We ran r2SCAN meta-GGA on Sr2Rh3AgSb4 (P-4m2) and found that its energy above hull is 68 meV/atom, its cohesive energy is 3.99 eV/atom, its states at Fermi level is 0.50 per eV per atom, its unenhanced Sommerfeld coefficient is 11.7 mJ/(mol K²), its density is 7.81 g/cm³ and its formation energy with spin-orbit coupling is -0.689 eV/atom.
When Ga₂Mg₂Zn₁₅ (R3̄m) is calculated with r2SCAN meta-GGA, the energy above hull is 39 meV/atom, the cohesive energy is 1.66 eV/atom, the states at Fermi level is 0.25 per eV per atom, the unenhanced Sommerfeld coefficient is 11.4 mJ/(mol K²) and the density is 6.58 g/cm³.
We ran r2SCAN meta-GGA on Fe₂Zn₃Zr₃ (P6̄2m) and found that its energy above hull is 157 meV/atom, its cohesive energy is 3.99 eV/atom, its states at Fermi level is 0.68 per eV per atom, its unenhanced Sommerfeld coefficient is 12.72 mJ/(mol K²) and its density is 7.06 g/cm³.
We ran r2SCAN meta-GGA on Ba₄Ga₃Pt (Pmm2) and found that its energy above hull is 44 meV/atom, its cohesive energy is 3.36 eV/atom, its states at Fermi level is 0.98 per eV per atom, its unenhanced Sommerfeld coefficient is 18.48 mJ/(mol K²), its density is 5.88 g/cm³ and its formation energy with spin-orbit coupling is -0.560 eV/atom.
When BiNb₂Pd₉ (P4/mmm) is calculated with r2SCAN meta-GGA, the energy above hull is 54 meV/atom, the cohesive energy is 4.66 eV/atom, the states at Fermi level is 0.57 per eV per atom, the unenhanced Sommerfeld coefficient is 16.2 mJ/(mol K²), the density is 11.65 g/cm³ and the formation energy with spin-orbit coupling is -0.311 eV/atom.
We ran r2SCAN+rVV10 on As₄PdSr₃ (Immm) and found that its energy above hull is 50 meV/atom, its cohesive energy is 3.87 eV/atom, its states at Fermi level is 0.19 per eV per atom, its unenhanced Sommerfeld coefficient is 3.68 mJ/(mol K²) and its density is 5.17 g/cm³.
When STlZr₃ (Cmcm) is calculated with r2SCAN meta-GGA, the energy above hull is 9 meV/atom, the cohesive energy is 5.29 eV/atom, the states at Fermi level is 0.65 per eV per atom, the unenhanced Sommerfeld coefficient is 7.65 mJ/(mol K²), the density is 7.98 g/cm³ and the formation energy with spin-orbit coupling is -0.890 eV/atom.
When GeMnNbRu (F4̄3m) is calculated with r2SCAN meta-GGA, the energy above hull is 156 meV/atom, the cohesive energy is 5.20 eV/atom, the states at Fermi level is 0.05 per eV per atom, the unenhanced Sommerfeld coefficient is 0.48 mJ/(mol K²) and the density is 9.68 g/cm³.